DFT results

HfZrCSi in #123 / r2SCAN / Debye temperature from elastic constants 461.3 K
AlWCN in #156 / PBEsol / Debye temperature from elastic constants 420.1 K
AlBP<sub>2</sub> in #156 / PBEsol / Debye temperature from elastic constants 688.4 K
Li<sub>4</sub>H<sub>3</sub>Cl in #221 / PET-OMAD-S (machine-learned potential) / Debye temperature from elastic constants 710.2 K
Mg2CdZnO4 in P3m1 / PBE / Debye temperature from elastic constants 389.0 K
TaCoCuAl in P4mm / PBEsol / Debye temperature from elastic constants 405.5 K
GaAl<sub>2</sub>NSb<sub>2</sub> in #8 / PBEsol / Debye temperature from elastic constants 321.8 K
BeHgS<sub>2</sub> in #115 / PET-OMAD-S (machine-learned potential) / Debye temperature from elastic constants 286.6 K